We ran r2SCAN+U on NaTlUBr6 (sodium thallium uranium bromide) [P-31c, No. 163] and found that its unit cell volume (Z = 2) is 678.4 Å³.